Simulation summary

SmPtAl [Pnma]
functional: r2SCAN meta-GGA
Tc for a Coulomb pseudopotential of 0.10 with 4f moments neglected: 1.9 K
Tc for a Coulomb pseudopotential of 0.16 with 4f moments neglected: 0.70 K